Simulation summary

Formula & Symmetry & Functional & Remark & Result \\
\hline
rhombohedral GeSb₃ & R3̄m, rhombohedral & SOGGA & doubtful: it relaxed to a cell whose proportions differ from the given one's by over 8% & conventional cell volume (hexagonal axes) 625.1 Å³; number of formula units Z 6 \\
trigonal TaMoN₂ & P3̄m1, trigonal & PBEsol & - & conventional cell volume 40.72 Å³; number of formula units Z 1 \\
tetragonal W₃MoO₁₂ & I4mm, tetragonal & r2SCAN & - & conventional cell volume 449.2 Å³; number of atoms in the cell 32 \\
LiCaMnH8 & I-4 & r2SCAN & - & conventional cell volume 183.3 Å³; number of atoms in the cell 22 \\
hexagonal ThOBr₂ & P6₃/mmc, hexagonal & rev-vdW-DF2 & - & conventional cell volume (Z = 2) 200.9 Å³; volume per atom 25.11 Å³ \\
α-quartz SiO2 & P3221 & PBE+D4 & - & conventional cell volume (Z = 3) 110.4 Å³ \\
cubic ReFe₃N & Pm3̄m, cubic & MACE-MPA-0 (machine-learned potential) & - & conventional cell volume (Z = 1) 53.02 Å³; volume per atom 10.60 Å³ \\
tetragonal Li₂MgHfS₄ & I4̄m2, tetragonal & r2SCAN+rVV10 & - & conventional cell volume 276.6 Å³; number of atoms in the cell 16 \\